crystal  space group  case  functional  remark  magnetic moment per atom [μB per atom]
MgZrN2  I41/amd  -  r2SCAN+rVV10  -  0.0
Nb2Mn3Al  P4/mmm  -  BLYP  -  0.3
CrPb4  Im-3m  -  AM05  not the ground state  0.7
BiCu2F6  C2/m  -  r2SCAN  -  0.1
pyrochlore Re2Cd2O7  -  -  r2SCAN+rVV10  the magnetic order is undecided  0.0
BaCaSn  Pnma  -  r2SCAN+rVV10  -  0.0
ruthenium monophosphide  P-1, No. 2  -  r2SCAN  -  0.0
Mo3V3Ti  P-1, No. 2  -  r2SCAN  -  0.0
HgCaSiS4  Ama2, No. 40  -  r2SCAN+rVV10  -  0.0
Rh2Sc2FeCu3O9  P-6m2, No. 187  -  r2SCAN+U  the magnetic order is undecided  0.0
Al8Fe4La  I4/mmm, No. 139  -  TM  -  0.5
Rh6MnMg5  Cmmm, No. 65  -  r2SCAN  -  0.0
CaFeOTe  P21/m  +1% biaxial strain in the (001) plane  B3PW91  -  0.0
La5Si2Sb  I4/mcm, No. 140  -  r2SCAN  -  0.3
NpThS3  Pnma, No. 62  -  r2SCAN  -  0.0
Hf2Ir2SnTe  P-4m2  -  r2SCAN+rVV10  -  0.0
cobalt(III) phosphate  I-4, No. 82  -  r2SCAN+U  -  0.0
Ni6CoFe  P4/mmm, No. 123  -  PBEsol  -  1.0
Bi4O4Se3  Amm2, No. 38  -  r2SCAN+rVV10  -  0.0
fayalite (iron(II) orthosilicate)  -  -  r2SCAN+rVV10  in its own antiferromagnetic order  0.0
NbW5  Cmmm  -  r2SCAN  -  0.0
VHfS4  C2/m, No. 12  in the HfSnS4 lattice  LDA  -  0.2
sulvanite-type copper vanadium telluride  -  -  r2SCAN+rVV10  -  0.0
TiFeRbS3  Cmcm, No. 63  -  r2SCAN  -  0.0